DFT results

Calculations on CaB2F8 (P-3m1) with HSE06+BSE yield a binding energy Eb of the lowest-energy direct exciton of 1.841 eV, an EX (lowest bright state) of 8.957 eV and an index of refraction n at a wavelength of 589 nm accounting for electron-hole attraction of 1.429. Experiment gives CaB2F8 (Pbca) a refractive index of 1.36 (single crystal, at 589 nm, middle principal value).
Calculations on SrO2 (Immm) (pressurized to 2.5 GPa) with HSE06+BSE yield a binding energy Eb of the lowest-energy direct exciton of 1.976 eV.
Calculations on C4H6 (C2/m) (-1.5% biaxial strain in the (001) plane) with HSE06+BSE yield a binding energy Eb of the lowest-energy direct exciton of 2.128 eV, an EX (lowest bright state) of 4.322 eV and an index of refraction n at a wavelength of 589 nm accounting for electron-hole attraction of 1.753.
With HSE06+BSE, we obtain for Rb2LiLuF6 (Fm-3m) (remark: doubtful) a binding energy Eb of the lowest-energy direct exciton of 3.869 eV, an EX (lowest bright state) of 5.535 eV and an index of refraction n at a wavelength of 589 nm accounting for electron-hole attraction of 1.527.
With HSE06+BSE, we obtain for SrYF5 (Immm) a binding energy Eb of the lowest-energy direct exciton of 1.662 eV, an EX (lowest bright state) of 7.035 eV and an index of refraction n at a wavelength of 589 nm accounting for electron-hole attraction of 1.459.
With HSE06+BSE, we obtain for SrTiF6 (Fm-3m) a binding energy Eb of the lowest-energy direct exciton of 3.993 eV, an EX (lowest bright state) of 4.374 eV and an index of refraction n at a wavelength of 589 nm accounting for electron-hole attraction of 1.529.
Calculations on Sr2SiF8 (C2/m) with HSE06+BSE yield a binding energy Eb of the lowest-energy direct exciton of 1.377 eV, an EX (lowest bright state) of 7.483 eV and an index of refraction n at a wavelength of 589 nm accounting for electron-hole attraction of 1.468.
With HSE06+BSE, we obtain for KLiO (F-43m) (on the lattice of LiAgO) a binding energy Eb of the lowest-energy direct exciton of 0.998 eV, an EX (lowest bright state) of 4.619 eV and an index of refraction n at a wavelength of 589 nm accounting for electron-hole attraction of 1.908.
Calculations on KLi2F3 (Immm) (-0.8% biaxial strain parallel to (010)) with G0W0+BSE yield a binding energy Eb of the lowest-energy direct exciton of 1.748 eV, an EX (lowest bright state) of 10.13 eV and an index of refraction n at a wavelength of 589 nm accounting for electron-hole attraction of 1.412.
Calculations on LiTaF6 (C2/m) (on the lattice of LiVF6) with HSE06+BSE yield a binding energy Eb of the lowest-energy direct exciton of 3.664 eV, an EX (lowest bright state) of 6.089 eV and an index of refraction n at a wavelength of 589 nm accounting for electron-hole attraction of 1.565.
Calculations on SiO2 (Ibam) (-3.6% uniaxial strain along [100], other dimensions held) with HSE06+BSE yield a binding energy Eb of the lowest-energy direct exciton of 1.099 eV and an index of refraction n at a wavelength of 589 nm accounting for electron-hole attraction of 1.610. Measurements on unstrained SiO2 (quartz, P3121) find a refractive index of 1.54 (natural). Measurements on unstrained SiO2 (α-quartz, P3121) find an exciton binding energy of 0.6 eV (single crystal, approximate, absorption edge minus first exciton peak).
Calculations on BaCa2O3 (Immm) with HSE06+BSE yield a binding energy Eb of the lowest-energy direct exciton of 0.623 eV and an index of refraction n at a wavelength of 589 nm accounting for electron-hole attraction of 1.985.
With HSE06+BSE, we obtain for C3H12AlN (R3m) (pressurized to 2 GPa) a binding energy Eb of the lowest-energy direct exciton of 1.728 eV, an EX (lowest bright state) of 5.112 eV and an index of refraction n at a wavelength of 589 nm accounting for electron-hole attraction of 1.736.
Calculations on KNa2TlBrCl3 (Pm) (+3% biaxial strain parallel to (001)) with HSE06+BSE yield a binding energy Eb of the lowest-energy direct exciton of 0.708 eV, an EX (lowest bright state) of 3.990 eV and an index of refraction n at a wavelength of 589 nm accounting for electron-hole attraction of 1.977.
Calculations on Sc2O2BrI (P4mm) with HSE06+BSE yield a binding energy Eb of the lowest-energy direct exciton of 0.519 eV, an EX (lowest bright state) of 3.285 eV and an index of refraction n at a wavelength of 589 nm accounting for electron-hole attraction of 2.445.
Calculations on HfZrO4 (I-4m2) with HSE06+BSE yield a binding energy Eb of the lowest-energy direct exciton of 0.589 eV, an EX (lowest bright state) of 5.108 eV and an index of refraction n at a wavelength of 589 nm accounting for electron-hole attraction of 2.141.